Computed values

When Sr5CaAg2 (Immm) is calculated with r²SCAN, the shear modulus is 8.6 GPa, the Young's modulus is 22.1 GPa, the Poisson ratio is 0.29, the density is 3.33 g/cm³, the hydrostatic bulk modulus is 17.4 GPa and the universal anisotropy index is 0.86.
We ran r²SCAN on Mg2TiFeRh4 (P4/mmm) and found that its shear modulus is 87.6 GPa, its Young's modulus is 225 GPa, its Poisson ratio is 0.29, its density is 8.26 g/cm³, its hydrostatic bulk modulus is 175 GPa and its universal anisotropy index is 0.01.
We ran r²SCAN on YMn₃Co₂ (Cmmm) and found that its shear modulus is 60 GPa and its Young's modulus is 150 GPa.
We ran r²SCAN on TiNbMnRh (P4mm) and found that its shear modulus is 76.6 GPa, its Young's modulus is 197 GPa, its Poisson ratio is 0.29, its density is 8.11 g/cm³, its hydrostatic bulk modulus is 152 GPa and its universal anisotropy index is 0.54.
We ran r2SCAN+rVV10 on K₂Te₃ (potassium tritelluride) (Cmc2₁) and found that its shear modulus is 11 GPa and its Young's modulus is 27 GPa.
When zinc-blende indium(III) arsenide is calculated with r²SCAN, the shear modulus is 29 GPa and the Young's modulus is 74 GPa. Measurements on it find a shear modulus of 28 GPa and a Young's modulus of 74 GPa.
When Cu₂Cr₃TaS₈ (R-3m) is calculated with r²SCAN, the shear modulus is 44.3 GPa, the Young's modulus is 115 GPa, the Poisson ratio is 0.30, the density is 4.86 g/cm³, the hydrostatic bulk modulus is 96.6 GPa and the universal anisotropy index is 0.12.
We ran r2SCAN+U on RaCo2V2O8 (I41/acd) and found that its shear modulus is 49 GPa and its Young's modulus is 125 GPa.